Computed values

## C7H13BF3N in P2_1/m
r2SCAN+rVV10 results
electrons per atom (filled shells, C 2p): 3.0
band centre from the valence band top (filled shells, C 2p): -3.13 eV
electrons per atom (filled shells, H 1s): 0.7
band centre from the valence band top (filled shells, H 1s): -3.60 eV
electrons per atom (filled shells, B 2p): 0.9
band centre from the valence band top (filled shells, B 2p): -5.18 eV

## ZnCuPdCa in R3m
r2SCAN results
electrons per atom (filled shells, Pd 4d): 9.6
band centre from the Fermi level (filled shells, Pd 4d): -3.19 eV
electrons per atom (filled shells, Cu 3d): 9.8
band centre from the Fermi level (filled shells, Cu 3d): -3.01 eV
electrons per atom (filled shells, Zn 3d): 10
band centre from the Fermi level (filled shells, Zn 3d): -7.38 eV

## Ba2H2BrCl in P4mm
r2SCAN results
electrons per atom (filled shells, Ba 5p): 6.0
band centre from the valence band top (filled shells, Ba 5p): -11.43 eV
electrons per atom (filled shells, H 1s): 1.7
band centre from the valence band top (filled shells, H 1s): -0.47 eV
electrons per atom (filled shells, Br 4p): 5.8
band centre from the valence band top (filled shells, Br 4p): -2.21 eV

## La4PNTe2 in P2/m
r2SCAN+rVV10 results
electrons per atom (filled shells, La 5d): 1.9
band centre from the Fermi level (filled shells, La 5d): -2.65 eV
electrons per atom (filled shells, La 4f): 0.2
band centre from the Fermi level (filled shells, La 4f): -2.20 eV
electrons per atom (filled shells, P 3p): 3.7
band centre from the Fermi level (filled shells, P 3p): -2.55 eV

## Cu2LaGeN in Cmcm
r2SCAN results
electrons per atom (filled shells, Ge 4s): 1.5
band centre from the Fermi level (filled shells, Ge 4s): -9.03 eV
electrons per atom (filled shells, Ge 4p): 3.2
band centre from the Fermi level (filled shells, Ge 4p): -3.12 eV
electrons per atom (filled shells, N 2p): 4.1
band centre from the Fermi level (filled shells, N 2p): -2.79 eV

## PbTa3P6O24 in R3
r2SCAN results
electrons per atom (filled shells, P 3p): 1.0
band centre from the valence band top (filled shells, P 3p): -6.91 eV
electrons per atom (filled shells, O 2p): 5.0
band centre from the valence band top (filled shells, O 2p): -4.67 eV

## CrSeS in R3m
r2SCAN+rVV10 results
electrons per atom (filled shells, Cr 3d): 4.8
band centre from the Fermi level (filled shells, Cr 3d): -2.16 eV
electrons per atom (filled shells, Se 4p): 4.3
band centre from the Fermi level (filled shells, Se 4p): -2.52 eV
electrons per atom (filled shells, S 3p): 4.5
band centre from the Fermi level (filled shells, S 3p): -3.00 eV

## PtRhSc2 in P4/mmm
r2SCAN results
electrons per atom (filled shells, Sc 3d): 1.8
band centre from the Fermi level (filled shells, Sc 3d): -2.96 eV
electrons per atom (filled shells, Rh 4d): 8.5
band centre from the Fermi level (filled shells, Rh 4d): -2.97 eV
electrons per atom (filled shells, Pt 5d): 9.0
band centre from the Fermi level (filled shells, Pt 5d): -3.92 eV

## MoNi12In3 in P4/mmm
r2SCAN results
electrons per atom (filled shells, In 5p): 2.5
band centre from the Fermi level (filled shells, In 5p): -4.10 eV

## Bi3Pd4Sr2Sb in P-4m2
r2SCAN+rVV10 results
electrons per atom (filled shells, Sb 5s): 1.7
band centre from the Fermi level (filled shells, Sb 5s): -9.48 eV
electrons per atom (filled shells, Sb 5p): 3.7
band centre from the Fermi level (filled shells, Sb 5p): -3.24 eV

## LiRbS in P4/nmm
r2SCAN results
electrons per atom (filled shells, Rb 4p): 6.0
band centre from the valence band top (filled shells, Rb 4p): -10.74 eV
electrons per atom (filled shells, S 3p): 5.4
band centre from the valence band top (filled shells, S 3p): -0.91 eV

## CrNb4Si3 in I4/mcm
r2SCAN results
electrons per atom (filled shells, Nb 4d): 4.4
band centre from the Fermi level (filled shells, Nb 4d): -2.54 eV
electrons per atom (filled shells, Cr 3d): 5.0
band centre from the Fermi level (filled shells, Cr 3d): -2.37 eV
electrons per atom (filled shells, Si 3p): 2.9
band centre from the Fermi level (filled shells, Si 3p): -3.75 eV

## K2ZnN4H8 in P-1
r2SCAN results
electrons per atom (filled shells, K 3p): 6.0
band centre from the valence band top (filled shells, K 3p): -12.91 eV
electrons per atom (filled shells, Zn 3d): 10
band centre from the valence band top (filled shells, Zn 3d): -4.62 eV
electrons per atom (filled shells, N 2p): 4.5
band centre from the valence band top (filled shells, N 2p): -3.19 eV

## In2Pd4Sr in I4/mcm
r2SCAN results
electrons per atom (filled shells, Pd 4d): 9.4
band centre from the Fermi level (filled shells, Pd 4d): -2.84 eV
electrons per atom (filled shells, In 5s): 1.2
band centre from the Fermi level (filled shells, In 5s): -5.99 eV
electrons per atom (filled shells, In 5p): 2.1
band centre from the Fermi level (filled shells, In 5p): -2.93 eV

## YNi2GaSi in P4/nmm
r2SCAN results
electrons per atom (filled shells, Ga 4p): 2.4
band centre from the Fermi level (filled shells, Ga 4p): -3.22 eV
electrons per atom (filled shells, Si 3p): 3.1
band centre from the Fermi level (filled shells, Si 3p): -3.48 eV

## Ga3Au2Ba in C2/m
r2SCAN results
electrons per atom (filled shells, Ga 4p): 2.2
band centre from the Fermi level (filled shells, Ga 4p): -3.38 eV

## In2Ni8As in P4/mmm
r2SCAN results
electrons per atom (filled shells, As 4s): 1.6
band centre from the Fermi level (filled shells, As 4s): -12.74 eV
electrons per atom (filled shells, As 4p): 3.9
band centre from the Fermi level (filled shells, As 4p): -5.17 eV

## SrLa2YRu in P4/mmm
r2SCAN results
electrons per atom (filled shells, Ru 4d): 7.5
band centre from the Fermi level (filled shells, Ru 4d): -2.30 eV

## Mn4ZrYGe4 in P4/mmm
r2SCAN results
electrons per atom (filled shells, Y 4d): 2.2
band centre from the Fermi level (filled shells, Y 4d): -2.84 eV
electrons per atom (filled shells, Zr 4d): 3.1
band centre from the Fermi level (filled shells, Zr 4d): -2.13 eV
electrons per atom (filled shells, Mn 3d): 5.7
band centre from the Fermi level (filled shells, Mn 3d): -2.96 eV

## Cu3K3As2 in R-3m
r2SCAN results
electrons per atom (filled shells, K 3p): 6.0
band centre from the valence band top (filled shells, K 3p): -14.56 eV
electrons per atom (filled shells, Cu 3d): 9.8
band centre from the valence band top (filled shells, Cu 3d): -1.99 eV
electrons per atom (filled shells, As 4s): 1.7
band centre from the valence band top (filled shells, As 4s): -10.21 eV

## AlGaNi2Mg4 in P-6m2
r2SCAN results
electrons per atom (filled shells, Ni 3d): 9.0
band centre from the Fermi level (filled shells, Ni 3d): -1.77 eV
electrons per atom (filled shells, Ga 4s): 1.5
band centre from the Fermi level (filled shells, Ga 4s): -6.49 eV
electrons per atom (filled shells, Ga 4p): 3.2
band centre from the Fermi level (filled shells, Ga 4p): -2.69 eV

## Ag5Cu in P4/mmm
r2SCAN results
electrons per atom (filled shells, Cu 3d): 9.8
band centre from the Fermi level (filled shells, Cu 3d): -2.52 eV
electrons per atom (filled shells, Ag 4d): 9.9
band centre from the Fermi level (filled shells, Ag 4d): -4.85 eV

## TlCs3F6 in I4/mmm
r2SCAN results
electrons per atom (filled shells, F 2p): 5.7
band centre from the valence band top (filled shells, F 2p): -1.53 eV

## Ga2Rh3La5 in I2_13
r2SCAN results
electrons per atom (filled shells, Ga 4s): 1.2
band centre from the Fermi level (filled shells, Ga 4s): -6.45 eV
electrons per atom (filled shells, Ga 4p): 2.1
band centre from the Fermi level (filled shells, Ga 4p): -2.12 eV